DFT results

melt-quenched amorphous H<sub>45</sub>Si<sub>28</sub>C<sub>27</sub> (mass density 2.255 g cm⁻³) was studied in r²SCAN with HSE06's shift (remark: a learned potential made the glass; this method failed a lab check: refractive index), where its n (λ = 633 nm) equals 2.262.

Within r²SCAN with HSE06's shift, amorphous Zn38In33Sn29 oxide (remark: a learned potential made the glass) is found to have a n (λ = 633 nm) of 2.122.

melt-quenched amorphous (SiO<sub>2</sub>)<sub>0.757</sub>(B<sub>2</sub>O<sub>3</sub>)<sub>0.142</sub>(Al<sub>2</sub>O<sub>3</sub>)<sub>0.041</sub>(TiO<sub>2</sub>)<sub>0.059</sub> was studied in r²SCAN with HSE06's shift (remark: a learned potential made the glass), where its n (λ = 633 nm) equals 1.499.

melt-quenched amorphous (In<sub>2</sub>O<sub>3</sub>)<sub>0.403</sub>(Ga<sub>2</sub>O<sub>3</sub>)<sub>0.21</sub>(ZnO)<sub>0.242</sub>(SnO<sub>2</sub>)<sub>0.145</sub> was studied in r²SCAN with HSE06's shift (remark: a learned potential made the glass), where its n (λ = 633 nm) equals 2.076.